Calculations on trigonal In3Pt2Pd (#164) with RPA@r²SCAN yield a mixing energy relative to PdIn and PtIn in the Pm-3m structure of -12.72 meV atom⁻¹.